First-principles data

When TaRhCoZn (I-4m2) (at 20 GPa) is calculated with PBEsol+DMFT, the Sommerfeld coefficient γ is 3.464 mJ/(mol K²). We ran r2SCAN on trigonal Ga2Pd2MgBa (P-3m1) and found that its E above hull is 0.0 meV/atom, its atomization energy per atom is 3.63 eV atom⁻¹, its density of states at the Fermi level is 0.51 per eV per atom, its band-structure Sommerfeld coefficient γ_band is 7.26 mJ/(mol K²) and its ρ is 6.50 g/cm3.